Computed values

- VSn3SSe7 [P3m1]: PBEsol+DMFT linear specific heat coefficient γ 56.12 mJ/(mol K²)
- RuNi3 [Pm-3m], keeping the RuPd3 lattice: PBEsol+DMFT linear specific heat coefficient γ 61.48 mJ/(mol K²)